We ran r2SCAN linear response on RuOF<sub>3</sub> [Cc] (transition: Néel) and found that its mean-field Néel temperature by linear response is 984 K, its Curie-Weiss temperature by linear response is -724 K, its magnon bandwidth by linear response is 268 meV and its magnon speed by linear response is 98.6 km/s.

We ran r2SCAN linear response, mean field on K2NiBr2Cl2 [I4/mmm] and found that its mean-field Néel temperature by linear response is 511 K.

We ran r2SCAN linear response, mean field on TlPdF<sub>3</sub> [Pm-3m] (transition: Néel) and found that its mean-field Néel temperature by linear response is 1039 K.

When MnGeN<sub>2</sub> [I-42d] (transition: Néel) is calculated with PBE+U linear response, mean field, the mean-field Néel temperature by linear response is 694 K.

When NiTeO<sub>4</sub> [P2<sub>1</sub>/c] is calculated with r2SCAN linear response, mean field, the mean-field Néel temperature by linear response is 118 K.